DFT results

compound & symmetry & case & method & remark & result \\
\hline
intermetallic V3Ir & Fm-3m & - & DFT (r2SCAN) & - & density of states N(E) averaged over approximately E_F ± 0.2 eV 0.631 states/eV per atom; average band velocity magnitude at E_F 2.717 10⁵ m/s \\
cubic potassium hexabromopalladate(IV) & - & - & r2SCAN+rVV10 & - & shortest Pd–Br bond length 2.48 Å; shortest K–Br bond length 3.60 Å \\
AsMnNdO & P4/nmm & - & DFT (r2SCAN) & - & volume 19 Å^3/atom \\
GeSeS & P4/mbm & - & DFT (r2SCAN) & - & volume 21 Å^3/atom \\
manganese indium fluoride (MnIn2F8) & C2/m & - & r2SCAN+U & - & ΔE to next VB (same spin) 0.52 eV \\
gahnite (zinc aluminate) & - & -0.75% uniaxial strain along [110] & TPSSh & - & theoretical minimum direct band gap 5.195 eV \\
sodium gallium rhodium oxide (Na3GaRh2O6) & C2/m & - & DFT (r2SCAN) & - & VB1–VB2 splitting 0.02 eV \\
intermetallic FePd7Cu4 & P-3m1 & - & DFT (r2SCAN) & - & electronic density of states at the Fermi level N(E_F) 0.46 per eV per atom \\
Gd2GeO5 & C2/c & - & DFT (r2SCAN) & - & average electron effective mass 0.58 m_0 \\
strontium thiocyanate & C2/c & S interstitial (S_i) & r2SCAN with HSE06 band edges & - & (1-/2-) thermodynamic transition level above the valence band edge 3.50 eV; (1-/2-) thermodynamic transition level below the conduction band edge 1.51 eV \\
GeNO2 & Pm & - & r2SCAN and r2SCAN+rVV10 & - & maximum Pockels coefficient r_max 1.16 pm/V; maximum electro-optic figure of merit n³r 5.02 pm/V; maximum n³r/ε with ε along the applied field 1.18 pm/V \\
intermetallic TaNi2Cu & I4/mmm & - & DFT (r2SCAN) & - & bulk modulus B 225 GPa \\
intermetallic Mg5Ni4Ag & P4/mmm & - & DFT (r2SCAN) & - & n(Ni 3d) per atom summed over filled states 9.1; occupied Ni 3d band center relative to the Fermi level -1.65 eV; n(Ag 4d) per atom summed over filled states 9.9; occupied Ag 4d band center relative to the Fermi level -5.33 eV \\
intermetallic MgHf2Cu2 & P4/mbm & - & DFT (r2SCAN) & - & lightness (L*) 79; redness (a*) 2; b* coordinate in CIELAB colour space 2; chroma C* 3 \\
ytterbium iridium germanide (Yb2IrGe2) & C2/m & - & DFT (r2SCAN) & - & R at λ = 450 nm 43 %; R at λ = 550 nm 43 %; R at λ = 633 nm 49 %; R at λ = 650 nm 49 % \\
O8P2PdSr & P-3 & - & DFT (r2SCAN) & - & formation energy relative to the convex hull 20 meV per atom; cohesive energy per atom 5.10 eV/atom; density 4.41 g/cm3 \\
SrCd2Sb2 & P-3m1 & electrons & r2SCAN + SOC & The undoped crystal's own electrons and holes change the coefficient by 10 μV/K or more up to 10¹⁹ per cm³ at 600 K and up to 10¹⁹ at 900 K, and the second set's often at heavier doping and lower temperature too. Those values hang on the gap, and on giving electrons and holes the same relaxation time. r2SCAN usually makes a gap too narrow. HSE06 gives these bands a gap of 0.40 eV & maximum S²σ/τ at room temperature for abs(S) ≥ 100 μV/K 6.0 ×10¹⁰ W/(m K² s); maximum S²σ/τ at 600 K for abs(S) ≥ 100 μV/K 12 ×10¹⁰ W/(m K² s); maximum S²σ/τ at 900 K for abs(S) ≥ 100 μV/K 23 ×10¹⁰ W/(m K² s) \\
GeMnO6Ti & P42nm & at 600 K & r2SCAN+U & - & lattice thermal conductivity along the a axis 7.7 W m⁻¹ K⁻¹; b-axis lattice thermal conductivity 7.7 W m⁻¹ K⁻¹; κ_lat (c axis) 9.8 W m⁻¹ K⁻¹ \\
O7Si2YbZr & C2 & - & r2SCAN shifted to the HSE06 gap + SOC & - & theoretical E_onset − E_g 0.02 eV; E_onset (direct absorption, α = 10/μm) 1.89 eV; α_dir(589 nm) 34 per μm; ideal PCE at 0.5 μm absorber thickness (direct transitions only) 26.4 % \\
LiTlHPO3 & C2 & S on O's site, site 4c at 0.15 0.56 0.59 & r2SCAN+rVV10 with HSE06 band edges & further charges may be stable & (1+/0) thermodynamic transition level above the valence band edge 1.22 eV; donor ionization energy (1+/0) 3.92 eV \\
Hf2V & P-3m1 & - & PBEsol+DMFT at 600 K with a fixed double counting, paramagnetic & - & band gap of the paramagnetic state from DMFT 0.0 eV; largest DMFT instantaneous on-site magnetic moment (z component) 2.43 μB; maximum persistent local moment μ_loc (one Cartesian component, paramagnetic DMFT) 1.71 μB \\
iron aluminum boride (FeAl2B2) & P4/mbm & - & DFT (r2SCAN) & - & wavelength of the dip in reflectivity 530 nm; minimum reflectance of the dip 40 % \\
N2O5Zr4 & I4cm & at 300 K & DFT (r2SCAN) & - & 50% thermal conductivity accumulation frequency 57 cm-1; 90% thermal conductivity accumulation frequency 165 cm-1 \\
strontium cadmium oxide (SrCd3O4) & Pm-3m & on the lattice of Cd3HgO4 & hybrid DFT (HSE06) & - & lowest zone-center optical phonon frequency (negative if imaginary) 102.3 cm-1 \\